Computed values

Compound  Space group  Functional  Remark  Magnetic moment [μB/formula unit]
PtSeS  P3m1, #156  r2SCAN+rVV10  -  0.00
Ni2In-type AlZr2  -  DFT (r2SCAN)  -  0.00
AgLiCs2Po2  P-4m2, #115  r2SCAN+rVV10  -  0.00
NaLiTe (sodium lithium telluride)  P-62m, #189  DFT (PBE)  -  0.00
KV3O8  P21/m  DFT (r2SCAN)  -  0.00
Fe3Sn intermetallic  Pm-3n, #223  DFT (r2SCAN)  another spin order may be lower  8.15
LiTaOsSi (lithium tantalum osmium silicide)  F-43m, #216  hybrid DFT (HSE06)  -  0.00
V5Te4 (vanadium telluride)  I4/m, #87  hybrid DFT (HSE06)  doubtful; another spin order may be lower  1.0
V6Fe5Ru  Immm  DFT (r2SCAN)  -  4.76
hexagonal Mg2Ni  P6222  DFT (r2SCAN)  -  0.00
ScGeTe3  P21/m  r2SCAN+D4  -  0.00
huntite-type YAl3B4O12  -  r2SCAN+rVV10  -  0.00
Ba24YSc23O60 (barium yttrium scandium oxide)  Pm, #6  DFT (r2SCAN)  -  0.00
Pd2TiIn intermetallic  Fm-3m, #225  DFT (PBE)  -  0.00
Sc2Tc3Ru intermetallic  P63/mmc, #194  DFT (r2SCAN)  -  0.00
NiSe2 (nickel selenide)  P-1, #2  r2SCAN+rVV10  -  0.00
Ni2PdGa2 intermetallic  P3m1, #156  DFT (PBE)  -  0.00
Rb2CePaS4 (rubidium cerium protactinium sulfide)  P2/m, #10  r2SCAN+rVV10  -  0.00
CsCl-type InRh  Pm-3m, #221  DFT (r2SCAN)  -  0.00
Sr8Ir4CoPd3 intermetallic  R3m, #160  DFT (r2SCAN)  another spin order may be lower  2.27
Rb2Pd2PbSn intermetallic  Pm, #6  DFT (PBEsol)  -  0.00
CsYCoBr6  C2  r2SCAN+U+rVV10  -  3.00
Ba2HfTiN4 (barium hafnium titanium nitride)  P4mm, #99  hybrid DFT (HSE06)  -  0.00
spinel V2AlO4  Fd-3m, #227  DFT (r2SCAN)  the magnetic order is undecided  0.00